delafossite CuCoO2 in #166 was studied in DFT-HSE06, where its unit cell volume (hexagonal axes, 12 atoms) equals 117.7 Å³ and its volume per atom equals 9.810 Å³.

rhombohedral CdIn4As4Se in #160 was studied in DFT-PBE, where its conventional cell volume (hexagonal axes, 30 atoms) equals 890.1 Å³ and its volume per atom equals 29.67 Å³.

GeSiO4 in P21 was studied in LAK, where its unit-cell volume equals 183.0 Å³ and its number of formula units Z equals 2.

Within DFT-PBEsol, monoclinic KNa2RbAg2Bi2 in #6 is found to have a volume of the conventional unit cell of 256.5 Å³ and a number of formula units Z of 1.